{"formula": "triclinic ordered RbTe₀.₅Se₀.₅S₂", "sg": "P1", "xc": "DFT-HSE06", "cell volume V [Å³]": 260.7, "number of atoms in the cell": 8}